Calculated properties

Crystal & Space group & Functional & Result \\
\hline
monoclinic LaMnO₆SrTa & Pc & HSE & Young's modulus E from the HSE06 hybrid functional 171 GPa; shear modulus (HSE06) 65 GPa; B (HSE06) 148 GPa; ratio of Young's modulus to density 24.4 GPa cm³/g \\
Ti2VO4 & Cc & HSE & Young's modulus E from the HSE06 hybrid functional 117 GPa; G 43 GPa; volumetric elastic modulus 151 GPa; minimum shear modulus 18.6 GPa \\